CsTbZnSe3 (space group Cmcm), Al on Zn's site, in the growth that favours it most | r2SCAN+rVV10 with HSE06 band edges (remark: further charges may be stable) | formation energy in the +1 charge state with the Fermi level at the valence band maximum: -1.52 eV | formation energy in the -1 charge state with the Fermi level at the valence band maximum: 4.14 eV
MnFe4Co4Ni (space group P4mm), -3% uniaxial strain along [110] | PBEsol | mean ε<sub>trans</sub>: 1.329 %
rhombohedral Sr<sub>4</sub>N<sub>2</sub>HBr (space group R-3m, #166) | r²SCAN | m<sub>h</sub>* (ab plane): 12 m_e
hexagonal SnNbTi (space group P6<sub>3</sub>/mmc, #194) | r²SCAN | n(Sn 5p) per atom summed over filled states: 3.0 | Sn 5p-band center vs. E<sub>F</sub> (occupied states): -3.39 eV
tetragonal ZnNiSrGe<sub>2</sub> (space group I-4m2, #119) | r²SCAN (remark: metallic, and in good metals electrons carry most of the heat) | Pugh's ductility index (B/G): 1.77 | longitudinal sound velocity: 4.65 km s⁻¹ | transverse speed of sound: 2.64 km s⁻¹ | Debye sound velocity v<sub>D</sub>: 2.93 km s⁻¹ | θ<sub>Debye</sub>: 330 K | minimal lattice thermal conductivity (k<sub>min</sub>): 0.79 W m-1 K-1
orthorhombic TeOF<sub>2</sub> (space group Pnna, #52) | r2SCAN+rVV10 | enthalpy of formation: -1.75 eV per atom
Co(0001)/rutile-type GeO<sub>2</sub>(101) | r2SCAN+rVV10 with HSE06 band edges | n-SBH: 0.78 eV
tetragonal Pd<sub>3</sub>IrBa<sub>2</sub>Sb<sub>4</sub> (space group P-4m2, #115) | r²SCAN | density of states at the Fermi level with spin-orbit coupling: 0.59 per eV per atom